an optimally tuned hybrid (PBE-based) predicts that Sr2Sc2O5 (space group C2/m) has a tuned short-range exact-exchange mixing parameter of 26.5 % and a Wannier spread Ω of the orbital used for tuning of 1.28 Å². an optimally tuned hybrid (PBE-based) predicts that cubic La2O3 has a tuned short-range exact-exchange mixing parameter of 23.4 % and a Wannier spread Ω of the orbital used for tuning of 1.48 Å². an optimally tuned hybrid (PBE-based) predicts that strontium lead oxide (Sr2Pb3O8) (space group No. 12) has a tuned short-range exact-exchange mixing parameter of 19.4 % and a Wannier spread Ω of the orbital used for tuning of 1.07 Å².